DFT results

SrAgIn in P-62m by r2SCAN+SOC -> energy of formation -0.42 eV/atom
ZrAu5Sb in P4/mmm by AM05 -> volume 19.8 Å³/atom
tetragonal LaZrGe in I4/mmm, tetragonal by r2SCAN meta-GGA -> colour CIELAB (L*) 73, colour CIELAB (a*) 3, colour CIELAB (b*) 3, colour CIELAB (C*) 4
tetragonal GeTe2 in P4_2/mnm, tetragonal by SCAN -> theoretical band gap 0.00 eV; vs observed: GeTe2 (phase not stated): optical gap = 0.82 eV (film, annealed at 100 °C, partly crystallised, Tauc plot)
Rb4IO6 in R-3c by HSE06 hybrid DFT -> theoretical least direct gap 0.80 eV
monoclinic V2MoSe6 in C2/m, monoclinic by r2SCAN+rVV10 -> plasma frequency 0.81 eV, rms Fermi velocity 1.92 ×10⁵ m/s, resistivity times mean free path 159 ×10⁻¹⁶ Ω m², lowest plasma frequency 0.40 eV, highest plasma frequency 1.16 eV, resistivity times mean free path along best axis 84.2 ×10⁻¹⁶ Ω m²
alpha-SrCr2O4, T/K = 300 by r2SCAN+U -> median free path (heat carriers) 29 nm, median speed (heat carriers) 3.7 km/s, median lifetime (heat carriers) 8.3 ps
monoclinic La3PdGe3 in C2/m, monoclinic by r2SCAN meta-GGA -> mean Bader charge (La) 1.40 e, mean Bader charge (Pd) -0.94 e, mean Bader charge (Ge) -1.09 e
orthorhombic LaYCo2Ge4 in Amm2, orthorhombic by r2SCAN meta-GGA -> mean Bader basin volume (La) 21.1 Å³, mean Bader basin volume (Y) 15.9 Å³, mean Bader basin volume (Co) 14.4 Å³, mean Bader basin volume (Ge) 20.4 Å³
monoclinic Ca2VO4 in P2_1/c, monoclinic by r2SCAN+U -> electron density of states mass 7.4 m_e, effective density of conduction states at 300 K 5.1e+20 per cm³, distance to the next conduction band of its spin 0.03 eV, hole mass 15 m_e, hole density of states mass 16 m_e, effective density of valence states at 300 K 1.6e+21 per cm³
trigonal RbBaMoF6 in P-31c, trigonal by r2SCAN+U -> Curie temperature 0.31 K, mean field temperature 0.38 K, Curie Weiss temperature 0.38 K, magnon bandwidth 0.086 meV, spin wave stiffness 0.45 meV Å², exchange stiffness 0.00 pJ/m
P2Te in C2/m by r2SCAN+rVV10 -> permittivity at 633 nm (ε1) 6.7, permittivity at 633 nm (ε2) 7.5
orthorhombic MgCd3Te4 in Amm2, orthorhombic, n-type carriers by r2SCAN + SOC -> highest power factor over relaxation time (300 K) 1.3 ×10¹⁰ W/(m K² s), highest power factor over relaxation time (600 K) 3.7 ×10¹⁰ W/(m K² s), highest power factor over relaxation time (900 K) 6.6 ×10¹⁰ W/(m K² s)
monoclinic Ti2CuSi2 in C2/m, monoclinic by r2SCAN meta-GGA -> bulk modulus 158 GPa
monoclinic ScAl7N8 in Cm, monoclinic, Sc(2p3/2) photoemission peak by HSE06 hybrid DFT -> binding energy from the valence band top 396.57 eV
orthorhombic Ca2Pd3 in Immm, orthorhombic by r2SCAN+rVV10 -> density 6.43 g/cm³, energy above competing phases 13 meV/atom, cohesive energy 4.21 eV/atom, states at Fermi level 0.29 per eV per atom